Computed values

Compound & Symmetry & Theory & Result \\
\hline
tin germanide Sn$_{3}$Ge & P3m1 & PET-OMat-S (machine-learned potential) & unit cell volume 133.8 Å³; number of formula units Z 1 \\
intermetallic CoAgCuAl & I$\bar{4}$m2 & EAM (force field) & cell volume V (8 atoms) 115.5 Å³; volume per atom 14.44 Å³ \\
indium vanadium tungsten oxide In$_{7}$V$_{8}$WO$_{28}$ & C2 & r2SCAN+U & cell volume V 1172 Å³; number of formula units Z 2; volume per atom 13.32 Å³ \\
HfZr4C4 & Cm & DFT-r2SCAN & volume of the conventional unit cell (Z = 6) 779.8 Å³ \\
GaAsS₄ & #82 & DFT-r2SCAN & volume of the conventional unit cell (Z = 2) 290.9 Å³; volume per atom 24.24 Å³ \\
Sr$_{3}$ZnSb$_{2}$O$_{9}$ & P$\bar{3}$m1 & DFT-r2SCAN & conventional cell volume (Z = 1) 193.0 Å³ \\
MnNiCl$_{2}$Br$_{2}$ & C2/m & rVV10 & conventional cell volume 283.8 Å³; number of atoms in the cell 12 \\
niobium chromium silicide Nb$_{2}$CrSi$_{6}$ & C222 & WC & cell volume V 245.7 Å³; number of atoms in the cell 18; volume per atom 13.65 Å³ \\
ZnTe & P6422 & r2SCAN+rVV10 & volume of the unit cell (6 atoms) 152.9 Å³; volume per atom 25.48 Å³ \\
hexagonal diamond silicon & P6$_{3}$/mmc & DFT-PBEsol & cell volume 80.02 Å³; number of atoms in the cell 4 \\
lithium rhenium oxide Li$_{3}$ReO$_{4}$ & I$\bar{4}$2m & HSEsol+SOC & unit cell volume (Z = 2) 168.6 Å³ \\
RbPbBr$_{3}$ (rubidium lead bromide) & R$\bar{3}$c & DFT-HSE06 & volume of the unit cell (hexagonal axes, Z = 6) 1201 Å³; volume per atom 40.02 Å³ \\